{"compound": "NbRh7", "space_group": "#225", "method": "r2SCAN", "energy above hull [meV/atom]": 31, "cohesive energy [eV/atom]": 5.82, "states at Fermi level [per eV per atom]": 0.97, "unenhanced Sommerfeld coefficient [mJ/(mol K²)]": 18.24, "density [g/cm³]": 11.97}
{"compound": "LaRuFeSi2", "space_group": "I-4m2", "method": "PBEsol+DMFT", "electronic heat capacity coefficient γ [mJ/(mol K²)]": 8.575}
{"compound": "PdRh5Sn3", "space_group": "#193", "method": "r2SCAN", "energy above hull [meV/atom]": 37, "cohesive energy [eV/atom]": 4.93, "states at Fermi level [per eV per atom]": 0.85, "unenhanced Sommerfeld coefficient [mJ/(mol K²)]": 18.09, "density [g/cm³]": 11.29, "formation energy with spin-orbit coupling [eV/atom]": -0.362}
{"compound": "HfTe", "space_group": "Pnma", "method": "r2SCAN", "energy above hull [meV/atom]": 54, "cohesive energy [eV/atom]": 5.07, "states at Fermi level [per eV per atom]": 0.33, "unenhanced Sommerfeld coefficient [mJ/(mol K²)]": 1.54, "density [g/cm³]": 10.62, "formation energy with spin-orbit coupling [eV/atom]": -0.744}
{"compound": "LaPtZn", "space_group": "P-62m", "method": "r2SCAN", "energy above hull [meV/atom]": 9, "cohesive energy [eV/atom]": 4.66, "states at Fermi level [per eV per atom]": 0.71, "unenhanced Sommerfeld coefficient [mJ/(mol K²)]": 5.01, "density [g/cm³]": 10.16, "formation energy with spin-orbit coupling [eV/atom]": -0.942}
{"compound": "MgSn2", "space_group": "R-3m", "method": "r2SCAN", "energy above hull [meV/atom]": 94, "cohesive energy [eV/atom]": 2.78, "states at Fermi level [per eV per atom]": 0.30, "unenhanced Sommerfeld coefficient [mJ/(mol K²)]": 2.13, "density [g/cm³]": 5.24, "formation energy with spin-orbit coupling [eV/atom]": -0.036}
{"compound": "amorphous Ni64Ir18P18", "method": "r2SCAN", "remark": "a learned potential made the glass", "vibrational entropy at 300 K [k_B per atom]": 3.70, "zero-point energy [meV/atom]": 37.3}
{"compound": "AgIn12Sn6", "space_group": "#148", "method": "r2SCAN", "energy above hull [meV/atom]": 100, "cohesive energy [eV/atom]": 2.61, "states at Fermi level [per eV per atom]": 0.43, "unenhanced Sommerfeld coefficient [mJ/(mol K²)]": 19.2, "density [g/cm³]": 7.27, "formation energy with spin-orbit coupling [eV/atom]": 0.092}
{"compound": "Sr2In2Bi2Sb", "space_group": "C2/m", "method": "r²SCAN+rVV10", "energy above hull [meV/atom]": 130, "cohesive energy [eV/atom]": 3.02, "states at Fermi level [per eV per atom]": 0.30, "unenhanced Sommerfeld coefficient [mJ/(mol K²)]": 5.04, "density [g/cm³]": 6.76, "formation energy with spin-orbit coupling [eV/atom]": -0.580}
{"compound": "Ru2SbSc", "space_group": "#225", "method": "r2SCAN", "energy above hull [meV/atom]": 0.0, "cohesive energy [eV/atom]": 5.45, "states at Fermi level [per eV per atom]": 0.04, "unenhanced Sommerfeld coefficient [mJ/(mol K²)]": 0.40, "density [g/cm³]": 9.59, "formation energy with spin-orbit coupling [eV/atom]": -0.651}
{"compound": "CaY4Mg5", "space_group": "P4/mmm", "method": "r2SCAN", "energy above hull [meV/atom]": 2, "cohesive energy [eV/atom]": 2.82, "states at Fermi level [per eV per atom]": 0.85, "unenhanced Sommerfeld coefficient [mJ/(mol K²)]": 20.0, "density [g/cm³]": 3.02}
{"compound": "Co3MgMnO8", "space_group": "#5", "method": "r²SCAN+U", "isochoric heat capacity (50 K) [J/(mol K)]": 14, "isochoric heat capacity (100 K) [J/(mol K)]": 53, "isochoric heat capacity (200 K) [J/(mol K)]": 153, "isochoric heat capacity (298 K) [J/(mol K)]": 221, "isochoric heat capacity (600 K) [J/(mol K)]": 292, "isochoric heat capacity (1000 K) [J/(mol K)]": 312}
{"compound": "La2Ni2O3N", "space_group": "Fmmm", "method": "PBEsol+DMFT", "electronic heat capacity coefficient γ [mJ/(mol K²)]": 17.816}
{"compound": "AuCsPS2Se", "space_group": "#12", "method": "r²SCAN+rVV10", "isochoric heat capacity (50 K) [J/(mol K)]": 61.8, "isochoric heat capacity (100 K) [J/(mol K)]": 91.2, "isochoric heat capacity (200 K) [J/(mol K)]": 121.2, "isochoric heat capacity (298 K) [J/(mol K)]": 133.8, "isochoric heat capacity (600 K) [J/(mol K)]": 145.2, "isochoric heat capacity (1000 K) [J/(mol K)]": 148.2}
{"compound": "CoNi2Pd", "space_group": "#160", "method": "PBEsol+DMFT", "electronic heat capacity coefficient γ [mJ/(mol K²)]": 74.00}
{"compound": "Ga10Ge25Se65 glass", "method": "r²SCAN+rVV10", "remark": "a learned potential made the glass", "vibrational entropy at 300 K [k_B per atom]": 4.73, "zero-point energy [meV/atom]": 28.5}
{"compound": "CoGe3Y2", "space_group": "#25", "method": "r2SCAN", "energy above hull [meV/atom]": 86, "cohesive energy [eV/atom]": 4.75, "states at Fermi level [per eV per atom]": 0.34, "unenhanced Sommerfeld coefficient [mJ/(mol K²)]": 4.86, "density [g/cm³]": 6.35}
{"compound": "Ti4AgZn", "space_group": "P4/mmm", "method": "PBEsol+DMFT", "electronic heat capacity coefficient γ [mJ/(mol K²)]": 12.024}
{"compound": "GaNV3", "space_group": "#63", "method": "r2SCAN", "isochoric heat capacity (50 K) [J/(mol K)]": 14.0, "isochoric heat capacity (100 K) [J/(mol K)]": 47.5, "isochoric heat capacity (200 K) [J/(mol K)]": 86.5, "isochoric heat capacity (298 K) [J/(mol K)]": 103.0, "isochoric heat capacity (600 K) [J/(mol K)]": 118.0, "isochoric heat capacity (1000 K) [J/(mol K)]": 122.5}
{"compound": "AcBa3S4", "space_group": "#65", "method": "r²SCAN+rVV10", "energy above hull [meV/atom]": 4, "cohesive energy [eV/atom]": 5.28, "states at Fermi level [per eV per atom]": 0.25, "unenhanced Sommerfeld coefficient [mJ/(mol K²)]": 4.72, "density [g/cm³]": 5.11, "formation energy with spin-orbit coupling [eV/atom]": -2.422}
{"compound": "GeZn2Zr", "space_group": "#139", "method": "r2SCAN", "energy above hull [meV/atom]": 103, "cohesive energy [eV/atom]": 3.48, "states at Fermi level [per eV per atom]": 0.33, "unenhanced Sommerfeld coefficient [mJ/(mol K²)]": 3.12, "density [g/cm³]": 7.32}
{"compound": "Sr3Si2As4", "space_group": "C2/c", "method": "r²SCAN+rVV10", "vibrational entropy (50 K) [J/(mol K)]": 36.9, "vibrational entropy (100 K) [J/(mol K)]": 112.5, "vibrational entropy (200 K) [J/(mol K)]": 230.4, "vibrational entropy (298 K) [J/(mol K)]": 310.5, "vibrational entropy (600 K) [J/(mol K)]": 460.8, "vibrational entropy (1000 K) [J/(mol K)]": 574.2}
{"compound": "BaSe2Y", "space_group": "#160", "method": "r²SCAN+rVV10", "energy above hull [meV/atom]": 74, "cohesive energy [eV/atom]": 5.14, "states at Fermi level [per eV per atom]": 0.60, "unenhanced Sommerfeld coefficient [mJ/(mol K²)]": 5.64, "density [g/cm³]": 5.53}
{"compound": "Ca2RhSbO6", "space_group": "P21/c", "method": "r2SCAN", "vibrational entropy (50 K) [J/(mol K)]": 7, "vibrational entropy (100 K) [J/(mol K)]": 38, "vibrational entropy (200 K) [J/(mol K)]": 116, "vibrational entropy (298 K) [J/(mol K)]": 186, "vibrational entropy (600 K) [J/(mol K)]": 337, "vibrational entropy (1000 K) [J/(mol K)]": 458}